First-principles data

Within DFT-r2SCAN, CaMgAu (I4/mmm) is found to have a mean Bader charge (Ca) of 1.38 e, a mean Bader charge (Mg) of 1.24 e and a mean Bader charge (Au) of -2.63 e.
K3Sn(CO3)(PO4) (P21/m) was studied in DFT-r2SCAN, where its mean Bader charge (K) equals 0.88 e, its mean Bader charge (Sn) equals 1.43 e, its mean Bader charge (C) equals 2.31 e, its mean Bader charge (P) equals 3.85 e and its mean Bader charge (O) equals -1.46 e.
Within DFT-r2SCAN, PuPd2Au4 (I4/mmm) is found to have a mean Bader charge (Pu) of 1.65 e, a mean Bader charge (Pd) of -0.03 e and a mean Bader charge (Au) of -0.40 e.
Within r²SCAN+rVV10, Ba3PtAs4 (Immm) is found to have a mean Bader charge (Ba) of 1.30 e, a mean Bader charge (Pt) of -0.59 e and a mean Bader charge (As) of -0.83 e.
C12H14MoO3Si (P-1) was studied in r²SCAN+rVV10, where its mean Bader charge (Mo) equals 1.31 e, its mean Bader charge (H) equals 0.06 e, its mean Bader charge (Si) equals 2.93 e, its mean Bader charge (C) equals -0.11 e and its mean Bader charge (O) equals -1.23 e.
Within DFT-r2SCAN, CaIn4 (Imma) is found to have a mean Bader charge (Ca) of 1.32 e and a mean Bader charge (In) of -0.33 e.
C6H11NO3S (C2) was studied in r²SCAN+rVV10, where its mean Bader charge (C) equals 0.55 e, its mean Bader charge (H) equals 0.15 e, its mean Bader charge (O) equals -1.21 e, its mean Bader charge (N) equals -1.31 e and its mean Bader charge (S) equals -0.04 e.
Within DFT-r2SCAN, CaAl2O4 (P21/c) is found to have a mean Bader charge (Ca) of 1.64 e, a mean Bader charge (Al) of 2.56 e and a mean Bader charge (O) of -1.69 e.
Within DFT-r2SCAN, Y2Rh4Ga3 (Cmce) is found to have a mean Bader charge (Y) of 1.72 e, a mean Bader charge (Rh) of -1.01 e and a mean Bader charge (Ga) of 0.21 e.
Ba2NiCoN2 (Pmmm) was studied in DFT-r2SCAN, where its mean Bader charge (Ba) equals 1.27 e, its mean Bader charge (Ni) equals 0.14 e, its mean Bader charge (Co) equals 0.23 e and its mean Bader charge (N) equals -1.46 e.
Within DFT-r2SCAN, Zr2CuAs (Amm2) is found to have a mean Bader charge (Zr) of 1.37 e, a mean Bader charge (Cu) of -1.14 e and a mean Bader charge (As) of -1.59 e.
Th2AlH4 (I4/mcm) was studied in DFT-r2SCAN, where its mean Bader charge (Th) equals 1.77 e, its mean Bader charge (Al) equals -0.94 e and its mean Bader charge (H) equals -0.65 e.
Within DFT-r2SCAN, TaCoIrCu (F-43m) is found to have a mean Bader charge (Ta) of 1.47 e, a mean Bader charge (Co) of -0.13 e, a mean Bader charge (Ir) of -1.39 e and a mean Bader charge (Cu) of 0.04 e.
Y4AgAl3 (P4/mmm) was studied in DFT-r2SCAN, where its mean Bader charge (Y) equals 1.41 e, its mean Bader charge (Ag) equals -1.45 e and its mean Bader charge (Al) equals -1.40 e.